First-principles data

| Crystal | Symmetry | System | Functional | Surface energy per unit area [J/m²] |
|---|---|---|---|---|
| hexagonal CuTi₅Sb₃ | P6₃/mcm | (11-22) face | r2SCAN+rVV10 | 1.7 |
| cubic Al₄TiSc | F-43m | (110) face | r2SCAN | 1.5 |